First-principles data

compound & symmetry & theory & remark & result \\
\hline
InNa$_{7}$O$_{4}$ & #65 & SevenNet-l3i5 (machine-learned potential) & - & unit cell volume (Z = 2) 419.0 Å³; volume per atom 17.46 Å³ \\
K$_{2}$MnCr$_{2}$S$_{6}$ & #12 & r2SCAN & - & unit cell volume 474.5 Å³; number of atoms in the cell 22 \\
Na4CdTl3 & P-4m2 & PBE & - & unit cell volume 218.5 Å³; number of formula units Z 1 \\
WPt$_{2}$In & #123 & HSE12s+SOC & - & unit cell volume 64.76 Å³; number of atoms in the cell 4; volume per atom 16.19 Å³ \\
BaCdPF & P4/nmm & PBEsol & - & unit cell volume (Z = 2) 174.0 Å³; volume per atom 21.74 Å³ \\
Li3MoO3F3 & R3 & LDA & - & unit cell volume (hexagonal axes, 30 atoms) 287.9 Å³; volume per atom 9.595 Å³ \\
KRuO$_{3}$ & #123 & SevenNet-0 (machine-learned potential) & - & unit cell volume 60.89 Å³; number of atoms in the cell 5 \\
lithium hexafluorobismuthate & #149 & HISS+SOC & - & unit cell volume (8 atoms) 106.4 Å³; volume per atom 13.30 Å³ \\
Hg3SSe2 & I-4m2 & Stillinger-Weber (force field) & - & unit cell volume 325.1 Å³; number of formula units Z 2 \\
Cu$_{7}$Mn$_{11}$O$_{24}$ & #1 & r2SCAN+U & - & unit cell volume 438.9 Å³; number of atoms in the cell 42; volume per atom 10.45 Å³ \\
Sn6Si3Ge & R3m & GFN1-xTB (tight binding) & - & unit cell volume (hexagonal axes) 866.4 Å³; number of formula units Z 3 \\
ordered Na$_{0.75}$Li$_{0.25}$O & #38 & r2SCAN & doubtful: it relaxed to a cell whose proportions differ from the given one's by over 8% & unit cell volume 212.3 Å³; number of atoms in the cell 16; volume per atom 13.27 Å³ \\
LiVPO$_{3}$F$_{4}$ & #1 & r2SCAN+U & - & unit cell volume 137.0 Å³; number of atoms in the cell 10 \\
Zr$_{10}$NiSnAs$_{4}$ & #97 & PBE & - & unit cell volume (Z = 2) 631.7 Å³; volume per atom 19.74 Å³ \\
Ti5Co2CuC5 & P4/mmm & r2SCAN & - & unit cell volume 138.1 Å³; number of atoms in the cell 13 \\
hexagonal La2O2S & P-3m1 & PBE0 & - & unit cell volume (5 atoms) 98.45 Å³; volume per atom 19.69 Å³ \\
Au$_{2}$Cu$_{3}$ & #71 & r2SCAN & - & unit cell volume 140.5 Å³; number of formula units Z 2; volume per atom 14.05 Å³ \\
HeCuF$_{3}$ & #167 & r2SCAN & - & unit cell volume (hexagonal axes) 312.6 Å³; number of formula units Z 6; volume per atom 10.42 Å³ \\
aluminium phosphate & #20 & r2SCAN+D4 & - & unit cell volume (Z = 4) 333.1 Å³ \\
CuAsN$_{2}$ & #122 & LDA & - & unit cell volume (16 atoms) 173.1 Å³ \\
B3P2Bi & P3m1 & PBEsol & - & unit cell volume 170.5 Å³; number of atoms in the cell 12 \\
NbSn$_{2}$PtTe$_{7}$Se & #6 & SCAN+rVV10 & - & unit cell volume 345.8 Å³; number of formula units Z 1 \\
SnSi$_{5}$ & #156 & LDA & - & unit cell volume 258.1 Å³; number of formula units Z 2 \\
BaCu$_{2}$O$_{4}$ & #65 & r2SCAN+U & - & unit cell volume 219.1 Å³; number of formula units Z 2 \\